Simulation summary

| Formula | Symmetry | Case | experiment | Theory | Result |
|---|---|---|---|---|---|
| InO3Sb | R3m | pressure: 3 GPa | - | HSE06+BSE | lowest direct exciton binding energy 0.481 eV; E_opt (first bright exciton) 4.788 eV; n(589 nm) with excitonic effects 2.204 |
| rocksalt ClNa | - | under biaxial strain of +2.4% in the (110) plane, other dimensions fixed | unstrained ClNa (Fm-3m): exciton binding energy 0.81 eV; unstrained ClNa (halite, Fm-3m): refractive index 1.5443 (at 589 nm, 291 K) | G0W0+BSE | lowest direct exciton binding energy 0.881 eV; E_opt (first bright exciton) 6.987 eV; n(589 nm) with excitonic effects 1.656 |
| CaClI | C2/m | -3% [001] uniaxial strain | - | G0W0+BSE | lowest direct exciton binding energy 0.999 eV; E_opt (first bright exciton) 6.101 eV; n(589 nm) with excitonic effects 1.843 |
| C5H8F4N2O | C2/c | (001) biaxial strain, ε = -0.75% | - | HSE06+BSE | lowest direct exciton binding energy 3.212 eV; n(589 nm) with excitonic effects 1.617 |
| HgMoO4 | I4_1/a | - | - | HSE06+BSE | lowest direct exciton binding energy 0.356 eV; n(589 nm) with excitonic effects 2.562 |